Computed values

compound, symmetry, case, method, remark, result
CoIr6Zn, C2/m, -, r²SCAN, -, (ρλ)_max (worst transport axis) 23.3 ×10⁻¹⁶ Ω m²
In8GaSn5, I-4, -, r²SCAN, -, calculated band gap 0.0 eV
U-Pd-Al compound UPd2Al3, P6/mmm, "neutral Pd antisite on the U site, 36-site supercell", HSE06, not the ground state, DOS within ~0.4 eV of EF 0.385 states/eV per atom; spin polarization near the Fermi level 11.71 %; total magnetic moment per cell 14.09 μ_B; largest atomic spin magnetic moment 2.529 μ_B
magnesium disulfate (MgS2O7), P-1, positive charge carriers (holes), r2SCAN + SOC, "The holes are so heavy that they may hop rather than move in bands, which the calculation assumes", maximum power factor divided by relaxation time at 300 K 4.0 ×10¹⁰ W/(m K² s); maximum power factor divided by relaxation time at 600 K 3.5 ×10¹⁰ W/(m K² s); maximum power factor divided by relaxation time at 900 K 3.1 ×10¹⁰ W/(m K² s)
MnCu5Al6, Immm, -, r²SCAN, -, bulk modulus K 130 GPa
ZnS2C2Se6F6, R-3, -, r2SCAN+D3(BJ), doubtful: the gap is so narrow that the bands may be crossed or inverted, calculated min. direct gap 0.344 eV
K2Sc2SnS6, C2/m, -, r2SCAN+rVV10, -, phonon cut-off frequency ν_max 375 1/cm; highest zone-centre LO frequency 375 1/cm; centroid of the phonon DOS 199 1/cm; Debye temperature θD from the average phonon frequency 382 K; largest gap in the vibrational density of states (VDOS) 0 1/cm; ZPE 37.0 meV/atom
K2NiF4-type Ca2SiO4, I4/mmm, -, Boltzmann equation in the hybrid HSE06, -, "κC/(κP + κC) at 300 K (phonon BTE, HSE06) 3.07 %; ratio of maximum to minimum directional lattice thermal conductivity at 300 K from the Boltzmann transport equation with HSE06 1.37; HSE06 lattice thermal conductivity along the least conductive direction at 300 K 12.3 W/mK; average phonon linewidth-to-frequency ratio at 300 K from the Boltzmann transport equation with HSE06 1.68 %; direction-averaged lattice thermal conductivity κ_lat at 300 K from the HSE06 phonon BTE 15.33 W/mK"
MnSc2CrO6, P21/c, -, r2SCAN+U, -, rms displacement of Mn along the a axis at 298 K 0.062 Å; rms displacement of Mn along the b axis at 298 K 0.052 Å; u_rms of Mn along c at 298 K 0.080 Å; rms displacement of Sc along the a axis at 298 K 0.064 Å; rms displacement of Sc along the b axis at 298 K 0.059 Å; u_rms of Sc along c at 298 K 0.070 Å
BaFeGe3, I4mm, -, r2SCAN + SOC, -, Fe orbital moment for magnetization along the c axis 0.046 μ_B
Mn2In2Ti4N5, P-3m1, "V_{In}⁰, In-rich", r²SCAN, -, formation energy 0.0 eV
TiMnRu2, P4/mmm, -, r²SCAN, -, Ti 3d partial density of states at the Fermi level per eV per Ti atom 0.29; Mn 3d partial density of states at the Fermi level per eV per Mn atom 0.50; Ru 4d partial density of states at the Fermi level per eV per Ru atom 0.70
Sc4Nb2Ga3C3, C2/c, -, r²SCAN, -, formation energy -0.7 eV/atom
Fr2CeCuCl6, Fm-3m, -, r2SCAN+U shifted to the HSE06 gap, -, refractive index n (λ → ∞) 1.75; high-frequency dielectric constant ε∞ 3.06; refractive index at 589 nm 1.78; Abbe coefficient 35; lowest photon energy with direct absorption coefficient α_dir ≥ 1 μm⁻¹ 4.00 eV; calculated absorption threshold measured from the band-gap energy 0.07 eV
Ag2NbV2S6, P-1, -, r²SCAN, -, n(Ag 4d) per atom summed over filled states 9.8; Ag 4d-band center vs. VBM (occupied states) -4.24 eV; n(Nb 4d) per atom summed over filled states 3.8; n(V 3d) per atom summed over filled states 3.7; V 3d-band center vs. VBM (occupied states) -2.16 eV; n(S 3p) per atom summed over filled states 4.7
Al2Te2Se, Imm2, "(110) surface, ending in Te over Al", r2SCAN+rVV10, -, empty surface state depth below EC 0.12 eV; directionally averaged tensile surface stress 0.2 N/m
CaMg2Au4Zn, R-3m, -, r²SCAN, -, ħω_p 5.52 eV; RMS Fermi velocity 8.80 ×10⁵ m/s; product of electrical resistivity ρ and carrier mean free path λ 15.0 ×10⁻¹⁶ Ω m²; lowest free-carrier plasma energy 4.59 eV; maximum plasma frequency 5.93 eV; product of resistivity and electron mean free path along the most favourable axis 13.4 ×10⁻¹⁶ Ω m²
Hf5C4O, R-3m, on the lattice of Ti5C4O, HISS, -, calculated band gap 0.0 eV
CaRuAl4Si2, P4/mmm, -, r²SCAN, -, volume per atom 18 Å³ per atom
BaPt2Al5, Immm, -, r²SCAN, -, transition temperature Tc calculated with μ* set to 0.10 2.9 K; transition temperature Tc calculated with μ* set to 0.16 1.3 K
Li2Ti6O13, C2/m, interstitial Ti, HSE06, further charges may be stable, triple donor level (+3/+2) above Ev 3.67 eV; triple donor level (+3/+2) below Ec 0.96 eV; double donor level (+2/+1) above Ev 4.08 eV; double donor level (+2/+1) below Ec 0.55 eV
RbAu3Se2, P-3m1, -, r2SCAN + SOC, -, intrinsic thermopower at 900 K with a scattering rate proportional to the density of states -139 μV K⁻¹
ZnTe, F-43m, Zn vacancy, r2SCAN+rVV10 with HSE06 band edges, further charges may be stable, double acceptor level (−1/−2) above Ev 0.66 eV; double acceptor level (−1/−2) below Ec 1.66 eV
CaReF6, R-3m, -, r²SCAN, -, largest atomic spin magnetic moment 1.754 μ_B